Calculated properties

Mg3Pt2In (Fd-3m) by r2SCAN -> average Bader charge of Mg 1.55 e, average Bader charge of Pt -2.52 e, average Bader charge of In 0.40 e
Sr6Si2NF (Fm-3m) by r²SCAN+rVV10 -> ratio of bulk to shear moduli (K/G) 1.23, longitudinal wave velocity 4.95 km/s, speed of sound (transverse waves) 3.09 km/s, Debye sound velocity v_D 3.40 km/s, T_Debye 341 K, minimal lattice thermal conductivity (k_min) 0.70 W/(m K)
Pb2(HF2)F3 (Cmcm) by r²SCAN+rVV10 -> average Bader charge of Pb 1.61 e, average Bader charge of H 0.74 e, average Bader charge of F -0.79 e
Ni5P6TeO24 (R3) by r²SCAN+U shifted to the HSE06 gap -> refractive index at 589 nm (E ⊥ c) 1.49, refractive index n_c at 589 nm 1.55
melt-quenched amorphous Si0.45N0.3C0.25 (2.381 g/cm3) by r²SCAN with HSE06's shift (remark: a learned potential made the glass; this method failed a lab check: refractive index) -> refractive index (633 nm) 2.264
Rb2KAlF6 (Fm-3m) by r²SCAN shifted to the HSE06 gap -> long-wavelength refractive index 1.41, ion-clamped dielectric constant 2.00, refractive index at a wavelength of 589 nm 1.42, Abbe no. 120, threshold energy for direct absorption of 1 per micrometer 9.36 eV, calculated onset energy in excess of the band gap E_g 0.45 eV
YN(100)/monoclinic BiVO4(010) stack by r²SCAN+rVV10 -> ideal work of separation 1.22 J/m2, shortest film–substrate distance 2.35 Å, interface dipole (ID) -1.19 eV
Sr2RuN3 (C2/c) by r2SCAN -> density of states at the Fermi level 0.50 per eV per atom
Rb2PdH4 (I4/mmm), (100) slab, 9.0 Å slab by SOGGA -> calculated band-gap energy 2.54 eV
PdTl2F6 (Fm-3m) by r²SCAN+SOC -> volume per atom 17.3 Å³ per atom
Sr2MgSb2 (Cmc21), -2.4% uniaxial strain along [001] by HSE06 -> volume per atom 33.8 Å³ per atom
Ca2ZnN2(001)/AlInP2(001) [zincblende (100)] stack by r²SCAN+rVV10 -> ideal work of separation 1.07 J/m2, shortest film–substrate distance 2.17 Å, interface dipole (ID) -2.45 eV